Computed values

Crystal & Space group & Case & Theory & Remark & Result \\
\hline
TaPd2 & Immm & (001)-plane biaxial strain: +1.2% & hybrid DFT (HSE06) & - & average Fermi velocity 5.989 10⁵ m/s; E_strain 5.036 meV/atom; mean in-plane stress (negative in compression) 4.228 GPa \\
CoMo & Pm-3m & - & SCAN & not the ground state; doubtful & average Fermi velocity 5.039 10⁵ m/s \\